r2SCAN+rVV10 run on orthorhombic Fe2 Rb1 Te3 [Cmcm, #63] finished: pressure derivative of the band gap = -73.5 meV/GPa, calculated bandgap volume deformation potential αV = 1.43 eV, calculated aV (lowest direct gap) = 1.22 eV, logarithmic volume derivative of the magnetic moment = 0.22, hydrostatic bulk modulus = 19.4 GPa
r²SCAN run on YCuZrS4 [Imma] finished: pressure derivative of the band gap = -34.7 meV/GPa, calculated bandgap volume deformation potential αV = 2.59 eV, calculated aV (lowest direct gap) = 2.59 eV, hydrostatic bulk modulus = 74.6 GPa
r²SCAN run on tetragonal Ba2 Co1 Cu2 O2 S2 [I4/mmm, #139] finished: pressure derivative of the band gap = 43.9 meV/GPa, calculated bandgap volume deformation potential αV = -3.65 eV, calculated aV (lowest direct gap) = -3.65 eV, logarithmic volume derivative of the magnetic moment = 0.11, hydrostatic bulk modulus = 83.3 GPa
r2SCAN+U+rVV10 run on CrF3·9H2O [R3] finished: pressure derivative of the band gap = 56.8 meV/GPa, calculated bandgap volume deformation potential αV = -1.89 eV, calculated aV (lowest direct gap) = -1.96 eV, logarithmic volume derivative of the magnetic moment = -0.04, hydrostatic bulk modulus = 33.2 GPa